First-principles data

Calculations on CaAg2P4O12 [P4/nbm, No. 125] (600 K) with DFT (r2SCAN) yield an a-axis κ_ph within one 100 nm crystallite of 1.2 W/(m K), a κ_L along b in a single 100 nm grain of 1.2 W/(m K) and an intragranular κ_lat along the c axis (grain size 100 nm) of 1.1 W/(m K).

Calculations on orthorhombic YFeO3 with RPBE yield a Fe spin magnetic moment m_s of 3.61 μ_B.

Calculations on the interface of β-(AlxGa1−x)2O3 (x = 0.375) with β-AlGaO3, strained to β-Al0.75Ga1.25O3 (001) with a dielectric-dependent hybrid+SOC (remark: this method failed a lab check: barrier for holes) yield an E_v(first layer) - E_v(second layer) of 0.063 eV.

Calculations on LiGaGe2Si5As2 [P31m, No. 157] with r2SCAN+rVV10 yield a ΔE_f of -0.16 eV per atom.

Calculations on CaAlGe [P-6m2, No. 187] with DFT (r2SCAN) yield a partial DOS of Ca 3d states at E_F per eV and Ca atom of 0.32, a partial DOS of Al 3p states at E_F per eV and Al atom of 0.14, a partial DOS of Ge 4s states at E_F per eV and Ge atom of 0.020 and a partial DOS of Ge 4p states at E_F per eV and Ge atom of 0.14.

Calculations on C40 TaGe2 with DFT (r2SCAN) yield a N(E_F) with SOC of 0.36 per eV per atom.

Calculations on Mg2CoH5 [P4/nmm] with DFT (r2SCAN) yield an average electron effective mass of 0.67 m_e.

Calculations on mercury-site lithium (LiHg) in MgHg2Se3 [Imm2, No. 44] with hybrid DFT (HSE06) (remark: further charges may be stable) yield a (1+/1-) transition level above the valence band of 0.04 eV and a (1+/1-) transition level below the conduction band of 0.93 eV.

With r2SCAN+rVV10, we obtain for the (21-30) surface of wurtzite MgSe [P63mc] (ending in MgSe over MgSe, from the bulk band edges) a surface electron affinity of 3.26 eV.

Calculations on LuCrO3 [Pnma, No. 62] with r2SCAN+U yield a density ρ of 8.58 g/cc and a signed distance to the hull of all other phases (positive above) of -33 meV/atom.

Calculations on oxygen vacancy (V_O) diffusion in CaCu2O4 [I4_1/a, No. 88] (ion charge: -2, path: the easiest) with HSE06 on a learned potential's paths yield an activation barrier for hopping of 1.38 eV.

With DFT (r2SCAN), we obtain for Hf2Ni2InBi [I-42d, No. 122] (600 K) a wavenumber below which vibrational modes carry 50% of the heat current of 56 cm^-1 and a wavenumber below which vibrational modes carry 90% of the heat current of 109 cm^-1.

With Boltzmann equation in r2SCAN, we obtain for Mg2GeSiN4 [I-42m, No. 121] a κ_L,max/κ_L,min at 300 K (r2SCAN, BTE) of 1.25, a lattice contribution to the thermal conductivity along the least conducting axis at 300 K, calculated by solving the BTE with the r²SCAN functional of 68.28 W/(m K), an average frequency-normalised phonon broadening at 300 K at the r2SCAN level of 0.3 % and a direction-averaged lattice contribution to the thermal conductivity at 300 K from Boltzmann transport theory at the r2SCAN level of 79.43 W/(m K).

Calculations on KNa2IrO4 [I-4, No. 82] with DFT (r2SCAN) yield a magnitude of the Ir spin magnetic moment with spin-orbit coupling of 0.62 μ_B, a magnitude of the O spin magnetic moment with spin-orbit coupling of 0.20 μ_B and a total spin mag. moment incl. SO coupling of 1.88 μB per formula unit.

Calculations on Cu2MnSnTe4 [I-42m] with r2SCAN+SOC yield a magnetic anisotropy constant K of 0.11 MJ/m³ and a magnetic anisotropy ΔE of 0.16 meV per magnetic atom.

With r2SCAN with HSE06 band edges, we obtain for the Y3Si5/InAlP2(110) metal-semiconductor junction (remark: this method failed a lab check: a barrier's change between two contacts on one III–V crystal; this method failed a lab check: a barrier's change between two nitrides or other such compounds on Si or Ge) a Φ_Bn of 0.861 eV and a Φ_Bp of 1.37 eV.

With G0W0 from r2SCAN, we obtain for NaBiHf2O6 [Imm2, No. 44] a min. E_g^dir (G0W0, r2SCAN start) of 5.06 eV and an offset of the smallest direct gap above the band gap in G0W0 starting from r2SCAN of 0.34 eV.

With SG4, we obtain for Ag2CdGeSeTe3 [Cm, No. 8] (+2% uniaxial deformation along [100], cell otherwise fixed) (remark: without LO-TO splitting) a maximum zone-center phonon frequency (no LO-TO splitting) of 231 cm^-1.

With SCAN, we obtain for Al2TeS [P4/mmm, No. 123] an atomic volume of 21.3 Å³/atom.

Calculations on Pu3Al [Pm-3m] with DFT (r2SCAN) yield a ΔE_f of -0.32 eV per atom.

With DFT (r2SCAN), we obtain for YAu2Si [Pnma, No. 62] a N(E_F) with SOC of 0.30 per eV per atom.

Calculations on MnS3O9 [Cc] with r2SCAN+U yield a density of states effective mass for electrons of 12 m_e, an effective density of states in the conduction band at 300 K of 1e+21 per cm³, a spacing of the two lowest conduction bands in the spin channel of the CBM of 0.03 eV, an effective mass of a hole (m*_h) of 42 m_e, a valence-band density-of-states effective mass of 16 m_e and a hole effective density of states (Nv) at 300 K of 1.6e+21 per cm³.

Calculations on RbMoSeO6 [P312, No. 149] (+3% strain applied along the [11-20] axis) with PET-OMat-S (machine-learned potential) yield a ΔE vs. the undeformed cell of 3.486 meV/atom and a uniaxial tensile stress (negative in compression) of 2.499 GPa.

With DFT (r2SCAN), we obtain for LaLu2Ag [P4mm, No. 99] an atomic volume of 28.3 Å³/atom.

With DFT (r2SCAN), we obtain for the 193Ir nuclear gamma resonance (NGR) spectrum of MgIr4Si6 [I-42m, No. 121] an isomeric shift of iridium referred to Ir metal of 0.52 mm/s.

With DFT-PBEsol, we obtain for Ti3VN5 [Cm] a density ρ of 5.02 g/cc, a signed distance to the hull of all other phases (positive above) of 88 meV/atom and an electronic density of states at the Fermi level N(E_F) of 0.34 per eV per atom.

Calculations on ZrWMo2Si8 [P4/mmm, No. 123] with r2SCAN+SOC yield an atomic volume of 14.1 Å³/atom.

Calculations on Fr2Rb5O2Br3 [I4/mmm, No. 139] with r2SCAN+rVV10 shifted to the HSE06 gap yield a theoretical absorption edge offset above E_g of 0.19 eV, a direct absorption onset at α = 10 μm⁻¹ of 5.42 eV, an absorption coefficient at 589 nm from direct transitions of 1.6 per μm and a photovoltaic efficiency limit of a 0.5 μm film from direct optical transitions of 19.8 %.

With SCAN+rVV10, we obtain for Ba2CuInO3S [P4/nmm, No. 129] ([110], [001] shear strain component = +4.5%) (remark: doubtful: the cells may differ in a second way, such as a distortion that only some of them made, so their differences needn't come from the stated change) a ΔE vs. the undeformed cell of 4.963 meV/atom.

Calculations on Cu2CdGeSe2S2 [C2] with DD-r2SCANH with spin-orbit coupling yield a theoretical band gap E_g of 1.06 eV.

With DFT (r2SCAN), we obtain for SrPt2As2 [P2_1/c, No. 14] a shear modulus of 32 GPa and a Young's modulus of 87 GPa.

Calculations on BiScIrO6 [P-31c, No. 163] (600 K) with DFT (r2SCAN) yield a phonon frequency below which 50% of the heat is carried for a grain size of 100 nm of 59 cm^-1 and a phonon frequency below which 90% of the heat is carried for a grain size of 100 nm of 434 cm^-1.